First-principles data

| compound | space group | case | theory | computed energy band gap [eV] |
|---|---|---|---|---|
| Sr8Mg3FeMo4O24 | C2/m | - | HSE06 | 1.1 |
| Ba3Ga2O6 | Cmc21 | no spin | r²SCAN | 3.5 |
| Zn3GaAlS6 | R3m | - | r²SCAN | 0.0 |
| Hf3TiIn | Imm2 | +3% uniaxial strain along [100] | TPSS | 0.0 |